Simulation summary

TiPtSi in #216, +3% biaxial strain in the (110) plane by DFT-r2SCAN → ρ_calc 8.600 g/cm^3, average nearest-neighbour interatomic distance 2.545 Å, minimum first-shell coordination distance d_min of Ti 2.553 Å, distance from titanium to the furthest atom in its first coordination sphere 2.593 Å, lattice strain Δd/d0 of the (110) planes -2.457 %
Ag3InGa9 in C2/m by DFT-r2SCAN → bandwidth of hyperbolic dispersion 0.00 eV, average interband dielectric loss factor ε″ over the 800–2500 nm band 105
InTaSe2 in #187 by DFT-r2SCAN → shortest Ta–Se bond length 2.60 Å, shortest In–Se bond length 3.38 Å
HfS2 in #166, at 600 K by r²SCAN+rVV10 → median speed of the phonons responsible for heat conduction along the hardest heat-flow direction 1.5 km s⁻¹, median relaxation time τ of the heat carriers in the most thermally resistive direction 21 ps
Rb2SrMn4P4 in #139 by r²SCAN+rVV10 → largest local moment 3.72 μB, magnetisation μ0M 0.00 T, energy advantage of parallel spin alignment over the best alternative arrangement -472 meV per magnetic atom
G-phase Nb6Co16Si7 by DFT-r2SCAN → ρ_calc 8.10 g/cm^3, E_hull (compound itself excluded from the hull) -6 meV per atom, cohesive energy Ec 5.53 eV per atom, N(EF) 0.63 per eV per atom
NiAs-type CrSb by DFT-r2SCAN → highest spin moment in any atom-centred sphere 3.23 μB, mean spin-splitting energy over the uppermost 1 eV of the occupied bands 0.348 eV, splitting between spin-up and spin-down bands averaged over the bottom 1 eV of empty states 0.26 eV, maximal spin polarization P of the charge current 0.0 %, stabilization energy of the best altermagnetic state over the best competing magnetic state 79 meV per magnetic atom; vs experimental value: ordered moment = 2.7 μB (for Cr, 298 K, neutron diffraction)
beta-MoB in #63, +1.6% uniaxial strain along [010], other dimensions held by r²SCAN+D3(BJ)-ATM → total energy per atom referenced to zero strain 4.377 meV per atom, uniaxial stress (tension positive) 8.318 GPa